r2SCAN run on La2TiAu4O2 (Ccce) finished: density = 10.53 g/cm³, cohesive energy = 5.19 eV/atom, states at Fermi level = 0.198 per eV per atom